First-principles data

Formula & Symmetry & Theory & Result \\
\hline
rock-salt HfC & Fm-3m & r2SCAN meta-GGA & conventional cell volume (Z = 4) 99.92 Å³ \\
orthorhombic MoVNbSi & Ama2, no. 40 & HSE06 hybrid DFT & cell volume 231.3 Å³; number of atoms in the cell 16 \\
orthorhombic La$_{4}$AsN$_{3}$ & Pmmn, no. 59 & r2SCAN meta-GGA & cell volume V 348.5 Å³; number of formula units Z 2 \\
tetragonal ZnBaSb$_{2}$ & P4/nmm, no. 129 & r2SCAN meta-GGA & volume of the conventional unit cell 243.0 Å³; number of atoms in the cell 8; volume per atom 30.37 Å³ \\